First-principles data

With PET-OMat-S+D3(BJ) (machine-learned potential), we obtain for NaInS2 (R-3m) a cell volume V (hexagonal axes, Z = 3) of 246.5 Å³.
Calculations on tetragonal NpSbSe (P4/nmm, No. 129) with PET-OMat-S (machine-learned potential) yield a volume of the conventional unit cell (6 atoms) of 151.7 Å³.